DFT results

Q: What does r2SCAN give for Na2Rb in No. 194?
A: The total spin moment is 0.00 μB per formula unit.

Task: estimate the PBEsol result for CuNi in No. 187 (remark: doubtful).
Answer: total spin moment 0.12 μB per formula unit

Task: estimate the r2SCAN result for Fe4Ir15Pd in P4/mmm.
Answer: total spin moment 0.00 μB per formula unit

Q: What does r²SCAN+U give for Ti4HfPb5O15 in No. 8?
A: The total spin moment is 0.00 μB per formula unit.